compound; symmetry; case; functional; remark; result
LuCuSn; P63mc; electrons; HSE06+SOC; -; "Seebeck coefficient at 600 K and a carrier concentration of 1e+18 cm⁻³ -18 μV/K; Seebeck coefficient at 600 K and a carrier concentration of 1e+19 cm⁻³ -18 μV/K; Seebeck coefficient at 600 K and a carrier concentration of 1e+20 cm⁻³ -18 μV/K; Seebeck coefficient at 600 K and a carrier concentration of 1e+21 cm⁻³ -17 μV/K"
Sc2GeO5; C2/c; negative charge carriers (e⁻); r2SCAN+SOC; -; "Seebeck coefficient at 600 K and a carrier concentration of 1e+18 cm⁻³ -634 μV/K; Seebeck coefficient at 600 K and a carrier concentration of 1e+19 cm⁻³ -436 μV/K; Seebeck coefficient at 600 K and a carrier concentration of 1e+20 cm⁻³ -246 μV/K"
YCuW2O8; P-1; holes; HSE06+SOC; -; "Seebeck coefficient at 600 K and a carrier concentration of 1e+18 cm⁻³ 737 μV/K; Seebeck coefficient at 600 K and a carrier concentration of 1e+19 cm⁻³ 539 μV/K; Seebeck coefficient at 600 K and a carrier concentration of 1e+20 cm⁻³ 342 μV/K; Seebeck coefficient at 600 K and a carrier concentration of 1e+21 cm⁻³ 154 μV/K"
Ag6Mo2O7ClF3; P3m1; hole carriers; r2SCAN+SOC; -; "Seebeck coefficient at 600 K and a carrier concentration of 1e+18 cm⁻³ 729 μV/K; Seebeck coefficient at 600 K and a carrier concentration of 1e+19 cm⁻³ 530 μV/K; Seebeck coefficient at 600 K and a carrier concentration of 1e+20 cm⁻³ 333 μV/K; Seebeck coefficient at 600 K and a carrier concentration of 1e+21 cm⁻³ 139 μV/K"
Cd4ZnO5; R3m; negative charge carriers (e⁻); HSE06+SOC; -; "Seebeck coefficient at 600 K and a carrier concentration of 1e+18 cm⁻³ -363 μV/K; Seebeck coefficient at 600 K and a carrier concentration of 1e+19 cm⁻³ -179 μV/K; Seebeck coefficient at 600 K and a carrier concentration of 1e+20 cm⁻³ -59 μV/K"
CuGaSeS; I212121; hole carriers; r2SCAN+SOC; The undoped crystal's own electrons and holes change the coefficient by 10 μV/K or more up to 10¹⁸ per cm³ at 900 K, and the second set's often at heavier doping and lower temperature too. Those values hang on the gap, and on giving electrons and holes the same relaxation time. r2SCAN usually makes a gap too narrow. HSE06 gives these bands a gap of 1.72 eV; "Seebeck coefficient at 600 K and a carrier concentration of 1e+18 cm⁻³ 666 μV/K; Seebeck coefficient at 600 K and a carrier concentration of 1e+19 cm⁻³ 469 μV/K; Seebeck coefficient at 600 K and a carrier concentration of 1e+20 cm⁻³ 283 μV/K; Seebeck coefficient at 600 K and a carrier concentration of 1e+21 cm⁻³ 134 μV/K"
SrP3; C2/m; electrons; HSE06+SOC; -; "Seebeck coefficient at 600 K and a carrier concentration of 1e+18 cm⁻³ -222 μV/K; Seebeck coefficient at 600 K and a carrier concentration of 1e+19 cm⁻³ -192 μV/K; Seebeck coefficient at 600 K and a carrier concentration of 1e+20 cm⁻³ -93 μV/K"
K2PtAs2; Cmcm; negative charge carriers (e⁻); r2SCAN+SOC; The undoped crystal's own electrons and holes change the coefficient by 10 μV/K or more up to 10¹⁸ per cm³ at 300 K, up to 10²⁰ at 600 K and up to 10²⁰ at 900 K, and the second set's often at heavier doping and lower temperature too. Those values, of which some even have their sign reversed, hang on the gap, and on giving electrons and holes the same relaxation time. r2SCAN usually makes a gap too narrow. HSE06 gives these bands a gap of 0.86 eV; "Seebeck coefficient at 600 K and a carrier concentration of 1e+18 cm⁻³ 35 μV/K; Seebeck coefficient at 600 K and a carrier concentration of 1e+19 cm⁻³ -77 μV/K; Seebeck coefficient at 600 K and a carrier concentration of 1e+20 cm⁻³ -298 μV/K; Seebeck coefficient at 600 K and a carrier concentration of 1e+21 cm⁻³ -127 μV/K"
rhombohedral CsGeBr3; R3m; hole carriers; HSE06+SOC; -; "Seebeck coefficient at 600 K and a carrier concentration of 1e+18 cm⁻³ 339 μV/K; Seebeck coefficient at 600 K and a carrier concentration of 1e+19 cm⁻³ 160 μV/K; Seebeck coefficient at 600 K and a carrier concentration of 1e+20 cm⁻³ 54 μV/K"
Cu2TiS3; C2/m; electrons; HSE06+SOC; -; "Seebeck coefficient at 600 K and a carrier concentration of 1e+18 cm⁻³ -644 μV/K; Seebeck coefficient at 600 K and a carrier concentration of 1e+19 cm⁻³ -446 μV/K; Seebeck coefficient at 600 K and a carrier concentration of 1e+20 cm⁻³ -250 μV/K; Seebeck coefficient at 600 K and a carrier concentration of 1e+21 cm⁻³ -63 μV/K"
B6As; R-3m; negative charge carriers (e⁻); HSE06+SOC; -; "Seebeck coefficient at 600 K and a carrier concentration of 1e+18 cm⁻³ -571 μV/K; Seebeck coefficient at 600 K and a carrier concentration of 1e+19 cm⁻³ -374 μV/K; Seebeck coefficient at 600 K and a carrier concentration of 1e+20 cm⁻³ -188 μV/K; Seebeck coefficient at 600 K and a carrier concentration of 1e+21 cm⁻³ -64 μV/K"
CuGaCl4; P-42c; negative charge carriers (e⁻); r2SCAN+SOC; -; "Seebeck coefficient at 600 K and a carrier concentration of 1e+18 cm⁻³ -499 μV/K; Seebeck coefficient at 600 K and a carrier concentration of 1e+19 cm⁻³ -303 μV/K; Seebeck coefficient at 600 K and a carrier concentration of 1e+20 cm⁻³ -129 μV/K"